We ran r²SCAN+U and HSE06 on monoclinic CaFeSbO5 (C2/c, #15) and found that its highest polar longitudinal frequency is 812 cm-1.